Simulation summary

DFT (r2SCAN) run on Cu5Ag4 (I4/m) finished: unit-cell volume (18 atoms) = 257.7 Å³, volume per atom = 14.31 Å³